Computed values

When Al vacancy in AlN in P42/mnm is calculated with HSE06, the transition level ε(-3/-2) measured from the VBM is 3.08 eV and the transition level ε(-3/-2) measured down from the CBM is 2.12 eV. When the fluorine vacancy in CaBiO₄CF in Pcca is calculated with DD-RSH-CAM (remark: The perfect crystal gains by a distortion that a defect or a carrier set off in another calculation, so it is probably unstable at 0 K, and these numbers are for the undistorted form), the transition level ε(0/+1) measured from the VBM is 5.59 eV and the transition level ε(0/+1) measured down from the CBM is 0.00 eV. When an oxygen dopant on a sulfur site in Au₃SbS₃ in R3c is calculated with r²SCAN with HSE06 band edges (remark: further charges may be stable), the transition level ε(-2/0) measured from the VBM is 1.97 eV and the transition level ε(-2/0) measured down from the CBM is 0.04 eV.